Calculated properties

Calculations on KLiMgS₂ in I-4m2 with r2SCAN yield a minimum Li–S interatomic distance of 2.44 Å, a minimum Mg–S interatomic distance of 2.44 Å and a minimum K–S interatomic distance of 3.51 Å.
Calculations on Sc₃PdAg₂ in P4/mmm with r2SCAN yield a minimum Sc–Pd interatomic distance of 2.87 Å and a minimum Sc–Ag interatomic distance of 2.95 Å.
Calculations on K2Pt(IO3)6 in R-3 with r2SCAN yield a minimum I–O interatomic distance of 1.81 Å, a minimum Pt–O interatomic distance of 2.00 Å and a minimum K–O interatomic distance of 2.78 Å.
With r2SCAN, we obtain for MgAuAs in P6₃mc a minimum Au–As interatomic distance of 2.59 Å and a minimum Mg–As interatomic distance of 2.61 Å.
Calculations on MgPd₂Sb in P4/mmm with r2SCAN yield a minimum Mg–Pd interatomic distance of 2.83 Å and a minimum Pd–Sb interatomic distance of 2.83 Å.
Calculations on La₂NiPdSi₄ in Amm2 with r2SCAN yield a minimum Ni–Si interatomic distance of 2.34 Å, a minimum Pd–Si interatomic distance of 2.43 Å, a nearest-neighbour Si–Si distance of 2.46 Å and a minimum La–Si interatomic distance of 3.12 Å.
With r2SCAN+rVV10, we obtain for Ba₃CeCrS₆ in R-3c a minimum Cr–S interatomic distance of 2.48 Å, a minimum Ce–S interatomic distance of 2.81 Å and a minimum Ba–S interatomic distance of 3.17 Å.
With r2SCAN+U, we obtain for BaMo₂(P₂O₇)₂ in C2/c a minimum P–O interatomic distance of 1.50 Å, a minimum Mo–O interatomic distance of 2.10 Å and a minimum Ba–O interatomic distance of 2.80 Å.
With r2SCAN+rVV10, we obtain for dithallium oxide in R-3m a minimum Tl–O interatomic distance of 2.52 Å.
With r2SCAN, we obtain for BaNiAgP in P4/nmm a minimum Ni–P interatomic distance of 2.25 Å, a nearest-neighbour Ag–Ag distance of 2.77 Å and a minimum Ba–P interatomic distance of 3.24 Å.
Calculations on Ni₂Te₃ in R-3c with r2SCAN yield a minimum Ni–Te interatomic distance of 2.58 Å.
Calculations on YScCTe in P-6m2 with r2SCAN yield a minimum Sc–C interatomic distance of 2.46 Å, a minimum Y–C interatomic distance of 2.52 Å, a minimum Sc–Te interatomic distance of 2.96 Å and a minimum Y–Te interatomic distance of 3.10 Å.